Calculated properties

trigonal Co2CuHf2MgSb3 in #156 was studied in r2SCAN with the gap of HSE06, with independent particles, where its extinction coefficient k of the film at 365 nm equals 2.61 and its optical constant n of the film at a wavelength of 365 nm equals 3.82.
Within HSE06 hybrid DFT, rhombohedral MgSSeZn in #160 (biaxially strained by +1.5% in the (10-10) plane) is found to have a calculated E_g of 2.6 eV.
Within r2SCAN meta-GGA, orthorhombic Al3Fe5 in #65 is found to have a plasma energy ħω_p of 5.13 eV, an rms electron group velocity at E_F of 4.33 ×10⁵ m/s, a ρ_0 × λ of 10.9 ×10⁻¹⁶ Ω m², a smallest principal plasma frequency of 4.80 eV, a max. plasma freq. of 5.63 eV and a ρ × λ (best axis) of 10.1 ×10⁻¹⁶ Ω m².
monoclinic Cl6HInRb2 in #8 was studied in HSE06 hybrid DFT, where its calculated E_g equals 4.8 eV.
Within HSE06 hybrid DFT, Cl on S's site in ZrP2S6 in P42/m (site 8k at 0.21 0.31 0.18) is found to have a (−/+) CTL above the VBM of 1.65 eV and a (−/+) CTL below the CBM of 0.85 eV.
MnRh in Pm-3m was studied in r2SCAN meta-GGA, where its absorption cross section per unit volume of a small sphere in water from 400 to 700 nm equals 13 μm²/μm³ and its absorption cross section per unit volume of a small sphere in water from 700 to 1350 nm equals 4.4 μm²/μm³.
triclinic Se12Te17 in #1 was studied in G0W0 with spin-orbit coupling, where its calculated E_g equals 0.9 eV.
Within HSE06 hybrid DFT, Cs3RhF7 in P4/mbm is found to have a calculated E_g (direct) of 2.14 eV.